DFT results

r²SCAN+U predicts that lithium chromium oxide (LiCr3O8) (space group Pnnm, orthorhombic) has a maximum local magnetic moment of 2.36 Bohr magnetons, a μ0M of 0.00 T and an energy gain of the FM state over the most stable alternative spin configuration of -12 meV per magnetic atom. DFT-HSE06 predicts that marcasite-type NaO2 has a computed Eg^dir of 2.66 eV. DFT-r2SCAN predicts that MgCu3 intermetallic (space group P63/mmc, hexagonal) has an interband imaginary permittivity ε″ at 3 eV of 6.1 and an interband imaginary permittivity ε″ at 5 eV of 4.9. DFT-PBEsol predicts that In2Al2NSb3 (space group Pmm2, orthorhombic) has a DOS near EF (about ±0.2 eV) of 0.142 states/eV per atom. r²SCAN+rVV10 with HSE06 band edges gives Nb on W's site in W2MoSe2S4 (space group P-6m2) (in the growth that favours it most) a formation energy (charge 0, Fermi level at VBM) of 0.24 eV and a formation energy (charge -1, Fermi level at VBM) of 0.35 eV. r²SCAN+SOC predicts that holes in magnesium molybdenum sulfide (MgMo3S4) (space group P-1, triclinic) (remark: The undoped crystal's own electrons and holes change the coefficient by 10 μV/K or more up to 10¹⁸ per cm³ at 900 K, and the second set's often at heavier doping and lower temperature too. Those values hang on the gap, and on giving electrons and holes the same relaxation time. r2SCAN usually makes a gap too narrow. HSE06 gives these bands a gap of 1.89 eV) has a (S²σ/τ)_max at T = 300 K of 13 ×10¹⁰ W/(m K² s), a (S²σ/τ)_max at T = 600 K of 20 ×10¹⁰ W/(m K² s) and a (S²σ/τ)_max at T = 900 K of 22 ×10¹⁰ W/(m K² s). DFT-r2SCAN predicts that PdPt9Cu2 intermetallic (space group P4/mmm, tetragonal) (remark: metallic, and in good metals electrons carry most of the heat) has a bulk modulus divided by modulus of rigidity of 3.14, a longitudinal sound velocity vL of 4.34 km s⁻¹, a shear wave velocity of 2.05 km s⁻¹, a mean sound velocity vm of 2.31 km s⁻¹, a θD of 281 K and a minimum lattice thermal conductivity of 0.78 W/m-K. DFT-PBEsol predicts that niobium aluminum nitride (Nb3AlN2) (space group P63/mmc, hexagonal) (-2% biaxial strain in the (0001) plane) has a DOS near EF (about ±0.4 eV) of 0.606 states/eV per atom, a strain energy of 12.82 meV atom⁻¹ and a mean in-plane stress (negative in compression) of -7.460 GPa. r²SCAN+rVV10 predicts that calcium mercury arsenide (Ca2HgAs2) (space group Cmc21, orthorhombic) has a G of 28.1 GPa, a modulus of elasticity of 70.4 GPa, a Poisson's coefficient ν of 0.26, a density of 5.74 g/cm^3, a bulk modulus of 43.8 GPa and a Ranganathan–Ostoja-Starzewski anisotropy index of 1.2. DFT-HSE06 gives calcium oxide (CaO2) (space group Pna21, orthorhombic) a computed Eg^dir of 5.851 eV. DFT-r2SCAN gives ordered PbS0.5Se0.25Te0.25 (space group I-42m, tetragonal) (on the lattice of Hg4S2SeTe) a computed Eg of 0.00 eV. an optimally tuned hybrid (PBE-based) predicts that potassium holmium oxide (KHoO2) (space group R-3m, rhombohedral) (remark: 4f levels left out) has a computed difference between the minimum direct gap and the fundamental gap with the optimally tuned hybrid functional of 0.07 eV, a tuned short-range exact-exchange mixing parameter of 26.9 % and a mean-square spread of the Wannier orbital chosen for optimal tuning of 1.27 Å².